Simulation summary

Calculations on trigonal WZr₂S₂Se₄ [P3m1, no. 156] with LDA yield a cell volume per atom of 21.1 Å³/atom.

With r2SCAN, we obtain for orthorhombic Y₄GeSe₃ [Cmmm, no. 65] an avg. Bader charge (Y) of 1.73 e, an avg. Bader charge (Ge) of -2.20 e and an avg. Bader charge (Se) of -1.58 e.

Calculations on monoclinic Au₄Ca₂Ba₃ [C2/m, no. 12] with r2SCAN yield a resistivity × MFP, worst axis of 35.9 ×10⁻¹⁶ Ω m².

With r2SCAN, we obtain for orthorhombic Au₂Ag [Cmcm, no. 63] an interband part of Im ε(ω) at a photon energy of 3 eV of 6.1 and an interband part of Im ε(ω) at a photon energy of 5 eV of 4.4.

Calculations on orthorhombic TiTl₂O₃ [Pnma, no. 62] with r2SCAN yield an E_hull of 0.0 meV per atom, a cohesive energy per atom of 4.97 eV per atom, a density of 7.22 g cm⁻³ and an energy of formation including the spin-orbit interaction of -2.029 eV per atom.

Calculations on ScPt6In [P4/mmm] with HSE06 yield a N(E) within ~0.2 eV of EF of 0.521 states/eV per atom.

Calculations on MnHf4N5 [I4/m] with HSE06 yield a calculated VBM–CBM gap of 0.00 eV.

With r2SCAN, we obtain for hexagonal Al₃Ta₂Hf₂ (202̄1) [P6/mmm, no. 191] an E_vac − EF of 3.90 eV.

With r2SCAN shifted to the HSE06 gap, we obtain for YZnF5 [C2/c] a n (E ∥ c, λ = 589 nm) of 1.45, a refractive index nb at 589 nm of 1.45 and a RI (589 nm, ⊥ bc plane) of 1.47.

Calculations on monoclinic InAuZn₂Te₄ [Pc, no. 7] (temperature: 300, bands: hse06, carriers: electrons, doping: 19) with AMSET without the carriers' screening of phonons (r2SCAN's bands fitted to HSE06's, with spin-orbit coupling) yield an AMSET-calculated electron mobility μe at room temperature of 1291 cm²/Vs, an AMSET-calculated n-type mobility at room temperature along the axis with the second-highest mobility of 1225 cm²/Vs, a ratio of POP to total scattering rate for electrons in the pristine crystal at room temperature of 97 %, a polar optical phonon scattering rate of electrons in the pure crystal at room temperature of 14.7 per ps, an electron mobility at n = 10¹⁹ cm⁻³ and 300 K (AMSET) of 537 cm²/Vs and an AMSET n-type conductivity at room temperature for n = 10¹⁹ cm⁻³ of 861 S/cm.

With r2SCAN, we obtain for a HfAl₃ contact on AlN(0001) an interfacial energy of 1.75 J/m².

With HSE06 with spin–orbit coupling, we obtain for conduction electrons in orthorhombic Rh₂NbYSb₂ [Pmn2₁, no. 31] a 300 K Seebeck coefficient when doped to 1e+18 carriers per cubic centimeter of -486 μV/K, a 300 K Seebeck coefficient when doped to 1e+19 carriers per cubic centimeter of -293 μV/K, a 300 K Seebeck coefficient when doped to 1e+20 carriers per cubic centimeter of -137 μV/K and a 300 K Seebeck coefficient when doped to 1e+21 carriers per cubic centimeter of -53 μV/K.